{"formula": "Rb2PaI2Br4", "sg": "I4/mmm", "xc": "r2SCAN+rVV10", "Pa–Br nearest-neighbor distance [Å]": 2.78, "Pa–I nearest-neighbor distance [Å]": 3.04, "Rb–I nearest-neighbor distance [Å]": 3.89}
{"formula": "AgCa2GaRh", "sg": "Imm2", "xc": "HISS", "calculated energy gap [eV]": 0.00}
{"formula": "Ba2Au6SiBi", "sg": "R-3m", "xc": "r2SCAN", "width of the energy range where the principal components of Re ε differ in sign [eV]": 0.00, "average interband dielectric loss factor ε″ over the 800–2500 nm band": 32}
{"formula": "Pm2Se6Tl3Tm", "sg": "C2/m", "xc": "r2SCAN+rVV10", "heat of formation [eV/atom]": -1.59}
{"formula": "Co(C4H6N8)(N3)2", "sg": "P-1", "xc": "r2SCAN+rVV10", "average Bader charge of Co [e]": 1.37, "average Bader charge of C [e]": 0.72, "average Bader charge of N [e]": -0.37, "average Bader charge of H [e]": 0.16}
{"formula": "rutile GeO2", "case": "Va_{Ge}, in the growth that favours it most", "xc": "r2SCAN with HSE06 band edges", "formation energy at the VBM for charge state +1 [eV]": 7.62, "formation energy at the VBM for charge state 0 [eV]": 8.74, "formation energy at the VBM for charge state -3 [eV]": 13.96, "formation energy at the VBM for charge state -4 [eV]": 16.52}
{"formula": "NiSi3Y2", "sg": "P6/mmm", "xc": "r2SCAN", "450 nm reflectance [%]": 41, "550 nm reflectance [%]": 48, "633 nm reflectance [%]": 53, "650 nm reflectance [%]": 54}
{"formula": "cubic V3Sb(110)/orthorhombic Sb2Se3(100) stack", "xc": "r2SCAN+rVV10", "minimum interfacial distance [Å]": 2.40, "dipole-induced potential shift at the interface [eV]": -0.98}
{"formula": "Ga4N7Y3", "sg": "R3m", "xc": "PET-OMAD-S (machine-learned potential)", "G_VRH [GPa]": 25.34, "Young's modulus (Voigt–Reuss–Hill average) [GPa]": 71.51, "elastic stiffness c11 [GPa]": 209.7, "elastic stiffness c12 [GPa]": 93.49, "elastic stiffness c13 [GPa]": 82.61, "elastic stiffness c33 [GPa]": 278.7}
{"formula": "ordered Mg0.75Zn0.25O", "sg": "Pmmm", "case": "H_{i}, in the growth that favours it most", "xc": "r2SCAN with HSE06 band edges", "formation energy at the VBM for charge state +1 [eV]": -0.58, "formation energy at the VBM for charge state -1 [eV]": 7.77}
{"formula": "quadruple perovskite Mn7NaO12", "sg": "Im-3", "xc": "r2SCAN+U", "plasma frequency ω_p [eV]": 2.63, "√⟨v_F²⟩ [×10⁵ m/s]": 3.72, "λ × ρ_0 [×10⁻¹⁶ Ω m²]": 27.5, "current spin polarization [%]": 100}
{"formula": "AgGeInS4", "sg": "I-4", "case": "n-type conduction", "xc": "HSE06+SOC", "peak thermoelectric power factor per relaxation time at 300 K [×10¹⁰ W/(m K² s)]": 2.1, "peak thermoelectric power factor per relaxation time at 600 K [×10¹⁰ W/(m K² s)]": 5.6, "peak thermoelectric power factor per relaxation time at 900 K [×10¹⁰ W/(m K² s)]": 9.8}
{"formula": "Y2ScInN4", "sg": "P4/mmm", "xc": "MACE-MPA-0 (machine-learned potential)", "minimum optical phonon frequency ω_min at the Γ point (imaginary modes negative) [1/cm]": -191.0}
{"formula": "O9Sr3Ti2V", "sg": "C2/m", "xc": "r2SCAN+U", "magnetization M [μB per atom]": 0.00}
{"formula": "Fe3IrSc2", "sg": "R-3m", "xc": "r2SCAN+DMFT at 600 K with a fixed double counting", "DMFT magnetic-ion character of the band-edge states (lesser of the two edge values, 0 if there is no gap or a broad band defines it) [%]": 0.00}
{"formula": "tetragonal ZnSnAs2(110)/tetragonal CdSnP2(110) junction", "xc": "r2SCAN+rVV10 with HSE06 band edges", "remark": "not checked against measurements", "barrier height for holes going from ZnSnAs2 to CdSnP2 [eV]": 0.44, "barrier height for electrons going from CdSnP2 to ZnSnAs2 [eV]": -0.12}
{"formula": "Au2IrTi2", "sg": "Cmmm", "xc": "r2SCAN", "average atomic basin volume of titanium from Bader analysis [Å^3]": 9.7, "average atomic basin volume of iridium from Bader analysis [Å^3]": 21.1, "average atomic basin volume of gold from Bader analysis [Å^3]": 21.2}
{"formula": "GaI4K2Na", "sg": "P2/m", "xc": "HSE06", "heat of formation [eV/atom]": -1.30}
{"formula": "rocksalt EuO", "xc": "revPBE+D3", "longitudinal sound velocity [km s⁻¹]": 4.62, "transverse speed of sound [km s⁻¹]": 2.74, "Debye temperature θ_D [K]": 358, "experimental value": "Debye temperature 353 K"}
{"formula": "Ag5In2Sr", "sg": "Immm", "xc": "r2SCAN", "ε″ (interband, 3 eV)": 5.0, "ε″ (interband, 5 eV)": 4.2}
{"formula": "HfSi2Ta3", "sg": "Cmmm", "xc": "r2SCAN", "bulk modulus [GPa]": 206}
{"formula": "F5K2Sb", "sg": "Cmcm", "xc": "r2SCAN", "m_e* along c [m0]": 0.90, "m_e* along a [m0]": 1.4, "electron effective mass m_e* along the b direction [m0]": 1.8}
{"formula": "NbP4O12", "sg": "C2/c", "xc": "HSE06", "calculated minimum direct energy gap [eV]": 2.37}
{"formula": "CaY2ZrO6", "sg": "R3", "xc": "SevenNet-0+D3(BJ) (machine-learned potential)", "minimum optical phonon frequency ω_min at the Γ point (imaginary modes negative) [1/cm]": 141.8}
{"formula": "BaF8SrZn2", "sg": "I-4", "case": "hole carriers", "xc": "r2SCAN+SOC", "remark": "The holes are so heavy that they may hop rather than move in bands, which the calculation assumes", "Seebeck coefficient at 600 K and a carrier concentration of 1e+18 cm⁻³ [μV/K]": 750, "Seebeck coefficient at 600 K and a carrier concentration of 1e+19 cm⁻³ [μV/K]": 552, "Seebeck coefficient at 600 K and a carrier concentration of 1e+20 cm⁻³ [μV/K]": 354, "Seebeck coefficient at 600 K and a carrier concentration of 1e+21 cm⁻³ [μV/K]": 157}
{"formula": "β-SiB3(110)/cubic ZrO2(111) stack", "xc": "r2SCAN+rVV10", "interface separation energy [J m-2]": 1.81, "minimum interfacial distance [Å]": 1.43, "dipole-induced potential shift at the interface [eV]": 0.40}
{"formula": "Eu5Sn3H", "sg": "I4/mcm", "xc": "r2SCAN", "Eu–H nearest-neighbor distance [Å]": 2.46, "shortest Sn–Sn bond length [Å]": 2.94, "Eu–Sn nearest-neighbor distance [Å]": 3.33}
{"formula": "CaNi4Zn", "sg": "P-6m2", "xc": "r2SCAN", "orbital-resolved DOS at E_F for Ca 3d (eV⁻¹ per Ca atom)": 0.12, "orbital-resolved DOS at E_F for Ni 3d (eV⁻¹ per Ni atom)": 1.21, "orbital-resolved DOS at E_F for Zn 3d (eV⁻¹ per Zn atom)": 0.020}
{"formula": "GaPt12Zn3", "sg": "P4/mmm", "xc": "r2SCAN", "Ga-site V_zz [×10²¹ V/m²]": -0.25, "gallium electric field gradient (EFG) asymmetry parameter": 0.00, "magnitude of the Ga quadrupole coupling constant [MHz]": 1.02, "max. NQR freq. (Ga) [MHz]": 0.508}
{"formula": "B2K2O6U", "sg": "R-3m", "xc": "r2SCAN+U", "electron DOS mass m_de [m0]": 1.5, "CB effective density of states at 300 K [per cm³]": 4.4e+19, "separation between the lowest conduction band and the next one of the same spin [eV]": 0.47, "E_CBM(opposite spin) − E_CBM [eV]": 0.87, "effective mass of holes [m0]": 9.6, "hole DOS effective mass [m0]": 5.7}
{"formula": "F-43m ZnTe(110) on P21/c Ba2TiO4(10-1)", "xc": "r2SCAN+rVV10", "interface separation energy [J m-2]": 0.79, "minimum interfacial distance [Å]": 1.91, "dipole-induced potential shift at the interface [eV]": 1.82}
{"formula": "CaMgSb4Sn2", "sg": "R-3m", "xc": "r2SCAN+rVV10", "calculated energy gap [eV]": 0.00}